With r2SCAN+U, we obtain for CoF$_{6}$Ru (P1, #1) a unit cell volume (8 atoms) of 96.40 Å³ and a volume per atom of 12.05 Å³. With DFT-PBE, we obtain for Co$_{3}$Cu$_{3}$Fe$_{2}$ (P-4m2, #115) a unit-cell volume (8 atoms) of 92.19 Å³ and a volume per atom of 11.52 Å³. Calculations on ordered RuOBr$_{0.5}$Cl$_{1.5}$ (C2, #5) with rev-vdW-DF2 yield a conventional cell volume of 302.3 Å³, a number of atoms in the cell of 16 and a volume per atom of 18.90 Å³. With PBE+D3(BJ), we obtain for WS$_{2}$ (tungsten disulfide) (P6$_{3}$/mmc, #194) a unit cell volume (Z = 2) of 104.6 Å³. Calculations on Mo$_{2}$Ru$_{5}$ (R-3m, #166) with DFT (r2SCAN) yield a unit cell volume (hexagonal axes, 21 atoms) of 297.4 Å³ and a volume per atom of 14.16 Å³. Calculations on Sr (strontium) (Im-3m, #229) with SevenNet-l3i5 (machine-learned potential) yield a volume of the unit cell (2 atoms) of 103.2 Å³. Calculations on chalcopyrite CdGeP2 (I-42d) with DFT (r2SCAN) yield a unit cell volume of 359.4 Å³ and a number of formula units Z of 4. With DFT-PBE, we obtain for CdMgO$_{4}$Zn$_{2}$ (P3m1, #156) a volume of the unit cell of 107.4 Å³ and a number of formula units Z of 1. With DFT-PBEsol, we obtain for CoWP (Pnma) a cell volume (12 atoms) of 142.3 Å³. Calculations on Hg$_{2}$Pt$_{3}$S$_{8}$ (R-3m, #166) with DFT (r2SCAN) yield a volume of the unit cell (hexagonal axes) of 825.6 Å³ and a number of atoms in the cell of 39. With r2SCAN+rVV10, we obtain for F$_{7}$GaLi$_{4}$ (F-43m, #216) a conventional cell volume of 546.2 Å³ and a number of atoms in the cell of 48. With hybrid DFT (HSE06), we obtain for HfN$_{8}$Nb$_{2}$V$_{2}$Zr$_{3}$ (P1, #1) a cell volume of 174.5 Å³ and a number of formula units Z of 1. With DFT (r2SCAN), we obtain for Cs$_{2}$HfCl$_{6}$ (cesium hafnium chloride) (Fm-3m, #225) a conventional cell volume (Z = 4) of 1139 Å³. Calculations on O$_{5}$PaV (Pbcm, #57) with DFT (r2SCAN) yield a unit cell volume (28 atoms) of 376.6 Å³. With r2SCAN+U, we obtain for Cu$_{6}$GeO$_{22}$Ta$_{6}$Ti (R-3, #148) a unit cell volume (hexagonal axes) of 1219 Å³ and a number of formula units Z of 3. Calculations on Cu$_{3}$Nb (Pm-3m, #221) with DFT (r2SCAN) (remark: doubtful) yield a unit cell volume of 55.41 Å³ and a number of atoms in the cell of 4.